DFT results

PBEsol+DMFT predicts that CoNbNi3Rh (space group R3m) (remark: not the ground state) has a linear specific heat coefficient γ of 43.002 mJ/(mol K²). DFT (r2SCAN) gives Fe7Al3H2 (space group Cmmm) a ΔE_hull of 43 meV atom⁻¹, a cohesive energy (E_coh) of 4.14 eV/atom, a density of states at the Fermi energy of 0.46 per eV per atom, a band-structure Sommerfeld coefficient γ_band of 13.1 mJ/(mol K²) and a density of 6.18 g/cm3. DFT (r2SCAN) gives ordered Ba0.5Sr0.5Pd2In (space group P-6m2) a ΔE_hull of 16 meV atom⁻¹, a cohesive energy (E_coh) of 3.82 eV/atom, a density of states at the Fermi energy of 0.49 per eV per atom, a band-structure Sommerfeld coefficient γ_band of 4.56 mJ/(mol K²) and a density of 7.33 g/cm3. PBEsol+DMFT gives the (110) face of Co2MgV (space group P4/mmm) (slab thickness = 4.0 Å) a linear specific heat coefficient γ of 20.544 mJ/(mol K²). PBEsol+DMFT gives the (100) face of GeVY (space group P4/nmm) (slab thickness = 3.9 Å) a linear specific heat coefficient γ of 31.35 mJ/(mol K²). DFT (r2SCAN) predicts that Heusler Cu2InTi (space group Fm-3m) has a ΔE_hull of 3 meV atom⁻¹, a cohesive energy (E_coh) of 3.87 eV/atom, a density of states at the Fermi energy of 0.45 per eV per atom, a band-structure Sommerfeld coefficient γ_band of 4.24 mJ/(mol K²) and a density of 8.08 g/cm3. r2SCAN+rVV10 gives amorphous Al48Zr31La21 oxynitride with 13% N (remark: a learned potential made the glass) a vibrational entropy at 300 K of 2.15 k_B per atom and a zero point energy E_ZP of 75.0 meV atom⁻¹. r2SCAN+U gives BaCo3O14P4 (space group P2_1/c) a phonon entropy at 50 K of 26 J/(mol K), a phonon entropy at 100 K of 97 J/(mol K), a phonon entropy at 200 K of 249 J/(mol K), a phonon entropy at 298 K of 378 J/(mol K), a phonon entropy at 600 K of 675 J/(mol K) and a phonon entropy at 1000 K of 931 J/(mol K). DFT (r2SCAN) predicts that CLa2Mg (space group P6_3/mmc) has a ΔE_hull of 103 meV atom⁻¹, a cohesive energy (E_coh) of 4.41 eV/atom, a density of states at the Fermi energy of 0.67 per eV per atom, a band-structure Sommerfeld coefficient γ_band of 6.32 mJ/(mol K²) and a density of 4.69 g/cm3. DFT (r2SCAN) predicts that B2FeRu5Ta2 (space group P4/mbm) has a ΔE_hull of 0.0 meV atom⁻¹, a cohesive energy (E_coh) of 6.93 eV/atom, a density of states at the Fermi energy of 0.33 per eV per atom, a band-structure Sommerfeld coefficient γ_band of 7.8 mJ/(mol K²), a density of 12.39 g/cm3 and a SOC-corrected formation energy of -0.491 eV/atom. DFT (r2SCAN) predicts that Co3Mn2V (space group Cmmm) has a ΔE_hull of 0.0 meV atom⁻¹, a cohesive energy (E_coh) of 4.44 eV/atom, a density of states at the Fermi energy of 0.38 per eV per atom, a band-structure Sommerfeld coefficient γ_band of 5.40 mJ/(mol K²) and a density of 7.86 g/cm3. DFT (r2SCAN) predicts that Cu2S2Tl (space group I4/mmm) has a ΔE_hull of 0.0 meV atom⁻¹, a cohesive energy (E_coh) of 3.51 eV/atom, a density of states at the Fermi energy of 0.51 per eV per atom, a band-structure Sommerfeld coefficient γ_band of 6.00 mJ/(mol K²), a density of 6.83 g/cm3 and a SOC-corrected formation energy of -0.320 eV/atom. DFT (r2SCAN) gives Ir2La3Rh7 (space group R-3m) a ΔE_hull of 50 meV atom⁻¹, a cohesive energy (E_coh) of 5.86 eV/atom, a density of states at the Fermi energy of 1.02 per eV per atom, a band-structure Sommerfeld coefficient γ_band of 28.8 mJ/(mol K²), a density of 11.55 g/cm3 and a SOC-corrected formation energy of -0.528 eV/atom. DFT (r2SCAN) predicts that BeC4K2O8 (space group Pnma) has a phonon entropy at 50 K of 30 J/(mol K), a phonon entropy at 100 K of 90 J/(mol K), a phonon entropy at 200 K of 194 J/(mol K), a phonon entropy at 298 K of 274 J/(mol K), a phonon entropy at 600 K of 459 J/(mol K) and a phonon entropy at 1000 K of 624 J/(mol K). DFT (r2SCAN) gives Mn12P7Sc2 (space group P-6) a ΔE_hull of 3 meV atom⁻¹, a cohesive energy (E_coh) of 4.10 eV/atom, a density of states at the Fermi energy of 0.46 per eV per atom, a band-structure Sommerfeld coefficient γ_band of 22.9 mJ/(mol K²) and a density of 5.85 g/cm3. PBEsol+DMFT gives B2 PtTi (space group Pm-3m) (at 16 GPa) a linear specific heat coefficient γ of 7.034 mJ/(mol K²).